Simulation summary

With DFT (r2SCAN), we obtain for tetragonal intermetallic Pt15Zn4Sn (P4/mmm, tetragonal) an absorption of a small sphere in water (400 to 700 nm) of 12 μm²/μm³ and an absorption of a small sphere in water (700 to 1350 nm) of 4.3 μm²/μm³.
With DFT (r2SCAN), we obtain for tetragonal Hf2TiNi4Sb4 (hafnium titanium nickel antimonide) (I-42m, tetragonal) a bulk modulus of 123 GPa.
With hybrid DFT (HSE06), we obtain for the N-Hf pair (N_O–Hf_La) in A-lanthanum oxide (remark: the host may rearrange around Hf_La–N_O(+6); Hf_La–N_O(+6) may not be converged; the host may rearrange around N_O(+5); N_O(+5) may not be converged) a binding energy (positive if they attract) (Hf_La(+1) + N_O(+5) → Hf_La–N_O(+6)) of 0.49 eV.
Calculations on hexagonal La3AuAl3Ge2 (lanthanum gold aluminum germanide) (P-62m, hexagonal) with DFT (r2SCAN) yield a wavelength (dip in reflectance) of 620 nm and a reflectance (dip in reflectance) of 54 %.
Calculations on rhombohedral CuSiAsS (R3m, rhombohedral) with MACE-MPA-0 (machine-learned potential) yield an energy of formation of -0.28 eV/atom.
Calculations on the Te 3d core level of pilsenite (Bi4Te3) (R-3m) (reference: NiTe2, in space group 164) with DFT (r2SCAN) yield a binding energy from the Fermi level of 572.95 eV, a binding energy shift of 0.33 eV, an initial state part of the shift of -0.12 eV and a screening part of the shift of 0.46 eV.
Calculations on monoclinic K2CeCdS4 (potassium cerium cadmium sulfide) (P2/m, monoclinic) with r2SCAN+rVV10 yield an energy of formation of -1.56 eV/atom.
Calculations on triclinic Er6NiI10 (erbium nickel iodide) (P-1, triclinic) with r2SCAN+rVV10 shifted to the HSE06 gap yield a refractive index at long wavelengths of 2.68, an electronic permittivity of 7.20, a refractive index at 589 nm of 1.97, a birefringence at long wavelengths of 0.120, a birefringence at 589 nm of 0.248 and an onset of direct absorption at 1 per μm of 1.16 eV.